Q: What does r2SCAN+rVV10 shifted to the HSE06 gap give for LiPbAcS₃ (P2₁/m)?
A: The refractive index at long wavelengths is 2.54, the electronic permittivity is 6.46, the refractive index at 589 nm is 2.72, the birefringence at long wavelengths is 0.022, the birefringence at 589 nm is 0.018 and the Abbe number is 11.

Q: What does r2SCAN shifted to the HSE06 gap give for EuB₅O₇F₃ (Cmc2₁)?
A: The refractive index at long wavelengths is 1.53, the electronic permittivity is 2.33, the refractive index at 589 nm is 1.54, the birefringence at long wavelengths is 0.057, the birefringence at 589 nm is 0.059 and the Abbe number is 71.

Task: estimate the r2SCAN+U+rVV10 shifted to the HSE06 gap result for RbFeBr4 (P21/m).
Answer: refractive index at long wavelengths 1.79, electronic permittivity 3.21, refractive index at 589 nm 1.88, birefringence at long wavelengths 0.025, birefringence at 589 nm 0.035 and Abbe number 9.1

Q: What does r2SCAN+rVV10 shifted to the HSE06 gap give for C₂H₈N₂ (P2₁/c)?
A: The refractive index at long wavelengths is 1.60, the electronic permittivity is 2.57, the refractive index at 589 nm is 1.62, the birefringence at long wavelengths is 0.015, the birefringence at 589 nm is 0.015 and the Abbe number is 64.

Task: estimate the r2SCAN shifted to the HSE06 gap+SOC result for Pb₂HgO₂I₂ (C2/m).
Answer: refractive index at long wavelengths 2.54, electronic permittivity 6.48, refractive index at 589 nm 2.76, birefringence at long wavelengths 0.225, birefringence at 589 nm 0.317 and onset of direct absorption at 1 per μm 2.81 eV

Q: What does r2SCAN+rVV10 shifted to the HSE06 gap give for Zn(N3)2 (P21/c)?
A: The refractive index at long wavelengths is 1.90, the electronic permittivity is 3.60, the refractive index at 589 nm is 1.95, the birefringence at long wavelengths is 0.589, the birefringence at 589 nm is 0.646 and the Abbe number is 25.

Task: estimate the r2SCAN shifted to the HSE06 gap result for ordered Sr₀.₇₅Ca₀.₂₅TiO₃ (C2).
Answer: refractive index at long wavelengths 2.22, electronic permittivity 4.93, refractive index at 589 nm 2.31, birefringence at long wavelengths 0.010, birefringence at 589 nm 0.014 and Abbe number 19

Task: estimate the r2SCAN+rVV10 shifted to the HSE06 gap result for magnesium hydroxide chloride (P6₃mc).
Answer: refractive index at long wavelengths 1.69, electronic permittivity 2.84, refractive index at 589 nm 1.70, birefringence at long wavelengths 0.020, birefringence at 589 nm 0.020 and Abbe number 58

Q: What does r2SCAN+rVV10 shifted to the HSE06 gap give for Cs₄Rb₂BiSb (P6̄m2)?
A: The refractive index at long wavelengths is 2.66, the electronic permittivity is 7.07, the refractive index at 589 nm is 1.89, the birefringence at long wavelengths is 0.091, the birefringence at 589 nm is 0.797 and the onset of direct absorption at 1 per μm is 0.87 eV.

Q: What does r2SCAN+U shifted to the HSE06 gap give for RbGaVF₆ (P312)?
A: The refractive index at long wavelengths is 1.42, the electronic permittivity is 2.01, the refractive index at 589 nm is 1.43, the birefringence at long wavelengths is 0.008, the birefringence at 589 nm is 0.008 and the Abbe number is 71.

Q: What does r2SCAN+U+rVV10 shifted to the HSE06 gap give for In₂Cr₃F₈ (P1̄)?
A: The refractive index at long wavelengths is 1.87, the electronic permittivity is 3.48, the refractive index at 589 nm is 1.99, the birefringence at long wavelengths is 0.403, the birefringence at 589 nm is 0.594 and the Abbe number is 7.4.

Q: What does r2SCAN+U shifted to the HSE06 gap give for Ba₅V₅O₁₄ (C2)?
A: The refractive index at long wavelengths is 2.28, the electronic permittivity is 5.18, the refractive index at 589 nm is 3.18, the birefringence at long wavelengths is 0.200, the birefringence at 589 nm is 1.064 and the onset of direct absorption at 1 per μm is 1.98 eV.

Q: What does r2SCAN+rVV10 shifted to the HSE06 gap give for C₇H₉FO₃ (P2₁2₁2₁)?
A: The refractive index at long wavelengths is 1.62, the electronic permittivity is 2.63, the refractive index at 589 nm is 1.65, the birefringence at long wavelengths is 0.229, the birefringence at 589 nm is 0.269 and the Abbe number is 30.

Task: estimate the r2SCAN+rVV10 shifted to the HSE06 gap result for SbBO₃ (C2/c).
Answer: refractive index at long wavelengths 1.90, electronic permittivity 3.61, refractive index at 589 nm 1.95, birefringence at long wavelengths 0.086, birefringence at 589 nm 0.096 and Abbe number 28

Task: estimate the r2SCAN+rVV10 shifted to the HSE06 gap result for HgIn2NpBr6 (R3).
Answer: refractive index at long wavelengths 2.14, electronic permittivity 4.60, refractive index at 589 nm 2.06, birefringence at long wavelengths 0.142, birefringence at 589 nm 0.053 and onset of direct absorption at 1 per μm 1.56 eV

Q: What does r2SCAN shifted to the HSE06 gap give for RbPaN₂ (R3̄m)?
A: The refractive index at long wavelengths is 2.37, the electronic permittivity is 5.62, the refractive index at 589 nm is 2.50, the birefringence at long wavelengths is 0.330, the birefringence at 589 nm is 0.394 and the Abbe number is 13.

Q: What does r2SCAN+rVV10 shifted to the HSE06 gap give for Ba₂SrI₆ (P6̄2m)?
A: The refractive index at long wavelengths is 2.07, the electronic permittivity is 4.29, the refractive index at 589 nm is 2.14, the birefringence at long wavelengths is 0.034, the birefringence at 589 nm is 0.040 and the Abbe number is 22.

Task: estimate the r2SCAN+rVV10 shifted to the HSE06 gap result for BaP₂ (P2₁/c).
Answer: refractive index at long wavelengths 3.06, electronic permittivity 9.35, refractive index at 589 nm 3.65, birefringence at long wavelengths 0.434, birefringence at 589 nm 0.476 and onset of direct absorption at 1 per μm 1.51 eV

Task: estimate the r2SCAN+rVV10 shifted to the HSE06 gap result for LaZnInSe3 (Pnma).
Answer: refractive index at long wavelengths 2.95, electronic permittivity 8.71, refractive index at 589 nm 3.32, birefringence at long wavelengths 0.085, birefringence at 589 nm 0.073 and onset of direct absorption at 1 per μm 1.76 eV

Task: estimate the r2SCAN shifted to the HSE06 gap+SOC result for AgBiO(SeO₄) (C2/c).
Answer: refractive index at long wavelengths 2.20, electronic permittivity 4.83, refractive index at 589 nm 2.34, birefringence at long wavelengths 0.415, birefringence at 589 nm 0.563 and onset of direct absorption at 1 per μm 1.67 eV

Q: What does r2SCAN shifted to the HSE06 gap give for Sr₃MgSb₂O₉ (P3̄m1)?
A: The refractive index at long wavelengths is 1.88, the electronic permittivity is 3.53, the refractive index at 589 nm is 1.91, the birefringence at long wavelengths is 0.013, the birefringence at 589 nm is 0.016 and the Abbe number is 37.

Task: estimate the r2SCAN+rVV10 shifted to the HSE06 gap result for C₁₀H₁₂N₂O₂ (P1̄).
Answer: refractive index at long wavelengths 1.84, electronic permittivity 3.39, refractive index at 589 nm 1.93, birefringence at long wavelengths 0.623, birefringence at 589 nm 0.793 and onset of direct absorption at 1 per μm 3.57 eV

Task: estimate the r2SCAN shifted to the HSE06 gap result for Pr2GaSbO7 (Imma).
Answer: refractive index at long wavelengths 2.00, electronic permittivity 3.98, refractive index at 589 nm 2.03, birefringence at long wavelengths 0.027, birefringence at 589 nm 0.028 and Abbe number 37

Q: What does r2SCAN shifted to the HSE06 gap give for Y₂Zr₂O₅Se₂ (I4/mmm)?
A: The refractive index at long wavelengths is 2.29, the electronic permittivity is 5.24, the refractive index at 589 nm is 2.39, the birefringence at long wavelengths is 0.003, the birefringence at 589 nm is 0.004 and the onset of direct absorption at 1 per μm is 3.30 eV.